[r2SCAN] Sc₃MgS in Pm3̄m: E_above_hull = 74 meV per atom, cohesive energy (E_coh) = 4.14 eV/atom, electronic DOS g(EF) = 0.59 per eV per atom, bare electronic specific heat coefficient γ = 6.90 mJ/(mol K²), mass density = 2.75 g/cm^3
[r2SCAN] MnNb3S6 in P6322: E_above_hull = 0.0 meV per atom, cohesive energy (E_coh) = 5.35 eV/atom, electronic DOS g(EF) = 0.33 per eV per atom, bare electronic specific heat coefficient γ = 7.8 mJ/(mol K²), mass density = 4.73 g/cm^3 [expt.: density = 4.78 g/cm³ (X-ray)]
[r2SCAN] Ni4Pt15Cu in P4/mmm: E_above_hull = 13 meV per atom, cohesive energy (E_coh) = 5.48 eV/atom, electronic DOS g(EF) = 1.20 per eV per atom, bare electronic specific heat coefficient γ = 56.4 mJ/(mol K²), mass density = 18.71 g/cm^3, formation energy per atom including spin-orbit coupling = -0.086 eV/atom
[r2SCAN] SrMg₆Ni₆ in Immm: E_above_hull = 97 meV per atom, cohesive energy (E_coh) = 3.13 eV/atom, electronic DOS g(EF) = 0.59 per eV per atom, bare electronic specific heat coefficient γ = 18.1 mJ/(mol K²), mass density = 4.74 g/cm^3
[r2SCAN] Y3ScMg2 in P4/mmm: E_above_hull = 29 meV per atom, cohesive energy (E_coh) = 3.35 eV/atom, electronic DOS g(EF) = 0.98 per eV per atom, bare electronic specific heat coefficient γ = 13.80 mJ/(mol K²), mass density = 3.52 g/cm^3
[r2SCAN] Y₃Ni₂Si₂ in Immm: E_above_hull = 32 meV per atom, cohesive energy (E_coh) = 5.16 eV/atom, electronic DOS g(EF) = 0.59 per eV per atom, bare electronic specific heat coefficient γ = 9.73 mJ/(mol K²), mass density = 5.19 g/cm^3
[r2SCAN] LaCuAgSn₂ in I4̄m2: E_above_hull = 39 meV per atom, cohesive energy (E_coh) = 3.89 eV/atom, electronic DOS g(EF) = 0.28 per eV per atom, bare electronic specific heat coefficient γ = 3.30 mJ/(mol K²), mass density = 7.81 g/cm^3, formation energy per atom including spin-orbit coupling = -0.450 eV/atom
[r2SCAN] Sr₂AgAu₄Ge₃ in P4̄m2: E_above_hull = 19 meV per atom, cohesive energy (E_coh) = 3.67 eV/atom, electronic DOS g(EF) = 0.34 per eV per atom, bare electronic specific heat coefficient γ = 7.9 mJ/(mol K²), mass density = 9.81 g/cm^3, formation energy per atom including spin-orbit coupling = -0.504 eV/atom